trigonal Se [P3121] by PET-OMAD-S+D3(BJ) (machine-learned potential) (remark: doubtful: it relaxed to a cell whose proportions differ from the given one's by over 8%) → unit-cell volume 67.24 Å³, number of atoms in the cell 3